K2 Pd3 Te4 [No. 166] | r2SCAN+rVV10 | unit cell volume (hexagonal axes, Z = 3) 845.9 Å³
As9 Ba7 Ga4 [No. 59] | r2SCAN+rVV10 | cell volume 1174 Å³ | number of atoms in the cell 40 | volume per atom 29.34 Å³
CaRhGa5 [P4/mmm] | r2SCAN | unit cell volume (7 atoms) 127.1 Å³
As2 Bi1 In4 N1 [No. 156] | BEEF-vdW | volume of the conventional unit cell 231.0 Å³ | number of formula units Z 1
As2 Ba1 Ge2 In2 [No. 166] | r2SCAN+rVV10 | volume of the unit cell (hexagonal axes) 582.8 Å³ | number of formula units Z 3
CaCuGe [P-6m2] | mBEEF (remark: doubtful: it relaxed to a cell whose proportions differ from the given one's by over 8%) | unit cell volume 61.86 Å³ | number of atoms in the cell 3
Cu6Au2Ga [C2/m] | r2SCAN | unit cell volume (18 atoms) 245.0 Å³ | volume per atom 13.61 Å³
YLaAl2Si2 [P-3m1] | TM | unit cell volume (6 atoms) 125.5 Å³ | volume per atom 20.92 Å³
Al3 Fe2 Ru1 [No. 123] | r2SCAN | cell volume V 76.74 Å³ | number of atoms in the cell 6 | volume per atom 12.79 Å³
Ge1 Pb3 Sn2 [No. 156] | WC | volume of the unit cell 213.7 Å³ | number of atoms in the cell 6
Ca4 Pd1 Pt1 [No. 12] | PBEsol | conventional cell volume (Z = 2) 375.4 Å³ | volume per atom 31.28 Å³
C1 Ge1 Si1 Sn1 [No. 160] | PBEsol | volume of the conventional unit cell (hexagonal axes) 220.6 Å³ | number of atoms in the cell 12 | volume per atom 18.39 Å³